Computed values

When Ti5GaAs2 [I4/mcm] is calculated with DFT-r2SCAN, the E_above_hull is 0.0 meV atom⁻¹, the E_coh is 4.85 eV atom⁻¹, the DOS at EF is 0.53 per eV per atom, the band value of the electronic specific heat coefficient is 9.92 mJ/(mol K²) and the ρ_calc is 6.07 g/cm³. We ran DFT-r2SCAN on Y2PdZn [P21/m] and found that its E_above_hull is 18 meV atom⁻¹, its E_coh is 4.09 eV atom⁻¹, its DOS at EF is 0.77 per eV per atom, its band value of the electronic specific heat coefficient is 7.28 mJ/(mol K²) and its ρ_calc is 6.36 g/cm³.